[r2SCAN meta-GGA] Ag2 Mg1 Zr1 in P4/mmm, #123: reflection dip wavelength λ_dip = 530 nm, reflectance at the local minimum of the reflection spectrum = 40 %